Computed values

According to PBEsol, BaLaO₂Cl in P4mm has a lowest zone-center optical phonon frequency (negative if imaginary) of 88.43 cm⁻¹, a relative permittivity εr (electronic contribution, averaged over directions) of 3.468, a directionally averaged lattice thermal conductivity κL at room temperature of 5.124 W/m·K, a lattice contribution to the thermal conductivity normal to the c axis at room temperature of 6.812 W/m·K, a c-axis phonon thermal conductivity κph at room temperature of 1.747 W/m·K and an isotropic average of the lattice thermal conductivity tensor at room temperature in the absence of isotopic disorder of 5.137 W/m·K.

At the HSE06 level, N-Nb2O5 in C2/m shows a calculated band-gap energy of 3.02 eV. In experiments on Nb2O5 (phase not stated), the band gap is 3.4 eV (approximate).

At the HSE06 level, LaNb₃O₆ in P6₃/mcm shows a calculated smallest direct band-gap energy Eg,dir of 2.10 eV.

According to r2SCAN with HSE06 band edges, a Vac_S center in sodium metathioborate in R3̄c (site 18e at 0.24 0 0.25, in the growth that favours it most) (remark: further charges may be stable) has an E_f(q = +2, EF = E_VBM) of 0.89 eV, an E_f(q = +1, EF = E_VBM) of 1.17 eV, an E_f(q = 0, EF = E_VBM) of 3.03 eV and an E_f(q = -1, EF = E_VBM) of 6.36 eV.